First-principles data

VIr5 (space group Cmmm, orthorhombic) by r2SCAN meta-GGA -> nearest neighbours (V–Ir) 2.65 Å, nearest neighbours (Ir–Ir) 2.66 Å
LaOS (space group Cmce, orthorhombic), at 600 K by r2SCAN meta-GGA -> lattice thermal conductivity 3.0 W/(m K), isotopically pure lattice thermal conductivity 3.0 W/(m K), lattice thermal conductivity in 100 nm grains 2.3 W/(m K), lattice thermal diffusivity 1.5 mm²/s, isochoric heat capacity 2.05 MJ/(m³ K), heat capacity weighted anharmonic linewidth percent of frequency 4.7
Tl3Bi2NpS6 (space group C2/m) by r2SCAN+rVV10 -> electron density of states mass 0.32 m_e, effective density of conduction states at 300 K 4.6e+18 per cm³, distance to the next conduction band of its spin 0.68 eV, hole mass 15 m_e, hole density of states mass 8.8 m_e, effective density of valence states at 300 K 6.5e+20 per cm³
Rb3K3PuBr8 (space group R-3m) by r2SCAN+rVV10 -> energy of formation -1.93 eV per atom